{"formula": "BiIn4Sb3O16", "sg": "P-1", "xc": "derived from HSE06 and from an estimate of the branch point (r²SCAN)", "shifted height of the branch point above the conduction-band bottom [eV]": 1.100}